Simulation summary

At the r2SCAN meta-GGA level, WOSCl [No. 5] shows a ρ of 5.46 g/cm3, an energy above the convex hull of competing phases of 21 meV per atom and a cohesive energy (E_coh) of 5.20 eV/atom.
At the r2SCAN meta-GGA level, CeLu2Sc2Al5 [R-3m] shows a ρ of 5.56 g/cm3, a cohesive energy (E_coh) of 4.26 eV/atom and a DOS(EF) of 0.39 per eV per atom.
According to r²SCAN+D4, (C2H3NCl2)(C3N3Cl3)(Cl2) [No. 1] has a ρ of 1.77 g/cm3.
According to r2SCAN meta-GGA, Gd(OH)3 [No. 176] has a ρ of 5.51 g/cm3, an energy above the convex hull of competing phases of -28 meV per atom and a cohesive energy (E_coh) of 4.86 eV/atom. Experimentally, it has a density of 5.56 g/cm³.
According to r2SCAN meta-GGA, IrAlSi [No. 12] has a ρ of 9.35 g/cm3, a cohesive energy (E_coh) of 5.83 eV/atom and a DOS(EF) of 0.18 per eV per atom.
At the r²SCAN+U level, NiNb2O6 [No. 136] shows a ρ of 5.55 g/cm3.
At the DFT (PBE) level, GeO2 [No. 164] shows a ρ of 4.24 g/cm3, an energy above the convex hull of competing phases of 104 meV per atom and a cohesive energy (E_coh) of 4.81 eV/atom. Experimentally, GeO2 (amorphous) has a density of 3.667 g/cm³. Experimentally, GeO2 (rutile, P42/mnm) has a cohesive energy of 4.928 eV per atom.
At the DFT (PBEsol) level, YMg2Cd [No. 216] shows a ρ of 4.54 g/cm3 and a DOS(EF) of 0.44 per eV per atom.
At the r²SCAN+rVV10 level, ScIrHCl [No. 63] shows a ρ of 6.07 g/cm3, an energy above the convex hull of competing phases of 381 meV per atom, a cohesive energy (E_coh) of 4.80 eV/atom and a DOS(EF) of 0.48 per eV per atom.
According to r²SCAN+rVV10, AgLuF4 [No. 141] has a ρ of 7.38 g/cm3 and a cohesive energy (E_coh) of 5.18 eV/atom.
At the r²SCAN+U+rVV10 level, TlFeF4 [No. 127] shows a ρ of 6.21 g/cm3 and an energy above the convex hull of competing phases of 15 meV per atom.
At the r²SCAN+D4 level, GaOF [No. 33] shows a ρ of 5.77 g/cm3 and an energy above the convex hull of competing phases of 59 meV per atom.
At the r2SCAN meta-GGA level, RbTaF6 [No. 225] shows a ρ of 3.00 g/cm3, an energy above the convex hull of competing phases of 27 meV per atom and a cohesive energy (E_coh) of 5.24 eV/atom.
According to r2SCAN meta-GGA, CaBe2As2 [No. 164] has a ρ of 3.91 g/cm3 and an energy above the convex hull of competing phases of -160 meV per atom.
According to vdW-DF3-opt2, LuAgAu2O4 [No. 2] has a ρ of 10.03 g/cm3 and an energy above the convex hull of competing phases of 89 meV per atom.
At the r2SCAN meta-GGA level, CuZn2GaS4 [P-42m] shows a ρ of 4.27 g/cm3 and an energy above the convex hull of competing phases of 8 meV per atom.
At the r²SCAN+rVV10 level, Sc3Te4 [R3m] shows a ρ of 5.33 g/cm3, a cohesive energy (E_coh) of 4.61 eV/atom and a DOS(EF) of 0.344 per eV per atom.
At the DFT (PBEsol) level, B4C3 [R-3m] shows a ρ of 3.007 g/cm3, a mean nearest-neighbor separation of 1.611 Å, a unit cell dimension a of 2.702 Å, a c lattice constant of 20.78 Å and an average B-site bond length (4 nearest neighbors) of 1.683 Å.
At the DFT (PBE) level, MgBeSi2N4 [No. 7] shows a ρ of 3.13 g/cm3, an energy above the convex hull of competing phases of 42 meV per atom and a cohesive energy (E_coh) of 5.56 eV/atom.
According to r²SCAN+rVV10, NiAs-type VP [No. 194] has a ρ of 4.91 g/cm3, an energy above the convex hull of competing phases of -59 meV per atom, a cohesive energy (E_coh) of 5.17 eV/atom and a DOS(EF) of 0.38 per eV per atom. In experiments on it, the density is 5 g/cm³ (X-ray).
At the r²SCAN+U level, Cs4NiO5 [No. 2] shows a ρ of 4.68 g/cm3 and an energy above the convex hull of competing phases of 43 meV per atom.
At the r2SCAN meta-GGA level, Mg2Ni3Be [No. 166] shows a ρ of 5.27 g/cm3, an energy above the convex hull of competing phases of 30 meV per atom, a cohesive energy (E_coh) of 3.75 eV/atom and a DOS(EF) of 0.57 per eV per atom.
At the r²SCAN+rVV10 level, Cs2PtN2 [No. 71] shows a ρ of 5.86 g/cm3, an energy above the convex hull of competing phases of 207 meV per atom and a cohesive energy (E_coh) of 3.54 eV/atom.
According to r²SCAN+rVV10, RbLu2TaO6 [No. 11] has a ρ of 8.89 g/cm3, an energy above the convex hull of competing phases of 125 meV per atom and a cohesive energy (E_coh) of 6.83 eV/atom.